Calculated properties

Rb2Cu2SeS (Amm2, no. 38) / r2SCAN+rVV10 / ⟨q_Bader⟩(Rb) 0.80 e / ⟨q_Bader⟩(Cu) 0.20 e / ⟨q_Bader⟩(Se) -0.97 e / ⟨q_Bader⟩(S) -1.04 e